Computed values

1. C2 Hf1 Nb1 (R-3m, #166): DFT (PBEsol) total spin moment 0.00 μB per formula unit
2. Cl3 H1 Si1 (Pnma, #62): r2SCAN+rVV10 total spin moment 0.00 μB per formula unit
3. Au3 Co3 Sn2 (R-3m, #166): DFT (PBEsol) (remark: another spin order may be lower) total spin moment 3.49 μB per formula unit
4. As16 Ge1 Mg8 Sn7 (I-4, #82): HSEsol total spin moment 0.00 μB per formula unit
5. Al1 Cl2 F1 (C2/m, #12): optB86b-vdW total spin moment 0.00 μB per formula unit
6. Co1 Fe2 Ni1 (Pmmm, #47): DFT-LDA total spin moment 4.61 μB per formula unit
7. Ag1 S1 Se1 (Pmn21, #31): DFT (PBEsol) total spin moment 0.00 μB per formula unit
8. Mg1 Se2 V1 (C2/m, #12): DFT (PBEsol) total spin moment 0.00 μB per formula unit
9. O9 Ta7 Ti2 (C2/m, #12): DFT (PBE) total spin moment 0.00 μB per formula unit
10. Bi2SiTeO8 (P-1): r2SCAN meta-GGA total spin moment 0.00 μB per formula unit
11. HfCo2Ga (Fm-3m): DFT-LDA total spin moment 0.00 μB per formula unit
12. Li2MnP4O12 (Pnma): r2SCAN+U total spin moment 0.00 μB per formula unit
13. Ca2 O3 Sr1 (P-3m1, #164): HSE06 hybrid DFT total spin moment 0.00 μB per formula unit
14. Ba2PBr (P63/mmc): r2SCAN+rVV10 total spin moment 0.00 μB per formula unit
15. B2 Ga1 Ir5 Zn2 (P4/mbm, #127): r2SCAN meta-GGA total spin moment 0.00 μB per formula unit
16. Ag1 Pa1 S3 (Cmcm, #63): r2SCAN meta-GGA total spin moment 0.00 μB per formula unit
17. alpha-MnMoO4 (C2/m): HSE06+D3 (remark: D3 may have made this false; in its own antiferromagnetic order) total spin moment 0.00 μB per formula unit
18. F48 Fe15 Rb16 V1 (Fmmm, #69): r2SCAN+U total spin moment 7.00 μB per formula unit
19. MnFeCo2Ni4 (Pmm2): vdW-DF-cx (remark: another spin order may be lower) total spin moment 10.70 μB per formula unit
20. Ba8Sr8Ca7GdTaMo7O48 (P1): r2SCAN meta-GGA (remark: the magnetic order is undecided) total spin moment 7.00 μB per formula unit
21. Zr16N17 (P-3m1): r2SCAN meta-GGA total spin moment 0.00 μB per formula unit
22. Li29MgZnO(CN2)15(NH2) (Cm, #8): r2SCAN meta-GGA total spin moment 0.00 μB per formula unit
23. Nb1 O8 Ti1 V1 W1 (Pmmm, #47): PBE+U (remark: another spin order may be lower) total spin moment 2.73 μB per formula unit
24. niobium oxide diiodide (C2, #5): HSE06+D3 total spin moment 0.00 μB per formula unit
25. Mo1 Sn1 V2 Zr2 (Cmcm, #63): DFT (PBE) total spin moment 0.00 μB per formula unit
26. Ge6 Hf4 Os7 (Im-3m, #229): DFT (PBE) total spin moment 0.00 μB per formula unit
27. Er3 I1 O4 (P4/mmm, #123): r2SCAN meta-GGA (remark: 4f moments left out) total spin moment 0.00 μB per formula unit
28. erbium aluminate (R-3c, #167): HSE06 hybrid DFT (remark: another spin order may be lower) total spin moment 3.0 μB per formula unit
29. Bi3Mg2Ta3O14 (P1): r2SCAN meta-GGA total spin moment 0.00 μB per formula unit
30. Ba3 Cl1 Ga1 S4 (Pnma, #62): r2SCAN meta-GGA total spin moment 0.00 μB per formula unit
31. double perovskite Ba2ZnMoO6: r2SCAN meta-GGA total spin moment 0.00 μB per formula unit
32. chromium thiophosphate (C2/m, #12): r2SCAN meta-GGA (remark: other calculations of this phase find no net moment) total spin moment 3.0 μB per formula unit